Simulation summary

With DFT-PBE, we obtain for NaCl-type BaSe a conventional cell volume (8 atoms) of 296.2 Å³ and a volume per atom of 37.02 Å³.

With PET-MAD-S 1.6 (machine-learned potential), we obtain for Mo₂AlSiGe₂ in Amm2 a unit cell volume (12 atoms) of 173.4 Å³.

Calculations on Ba₂SnTiO₆ in P4mm with SevenNet-l3i5+D3(BJ) (machine-learned potential) yield a unit-cell volume of 137.6 Å³ and a number of atoms in the cell of 10.

Calculations on K3BrO in Pm-3m with PET-OMat-S (machine-learned potential) yield a conventional cell volume (Z = 1) of 147.0 Å³.